Within GGA-PBEsol, Ti2VB6 [R-3m] is found to have an orientation-averaged linear thermal expansion coefficient αL(300 K) of 4.903 10⁻⁶/K, a macroscopic Grüneisen parameter at room temperature of 1.334, a heat capacity Cp at room temperature of 133.20 J/(mol K) and a 298.15 K entropy of 84.726 J/(mol K).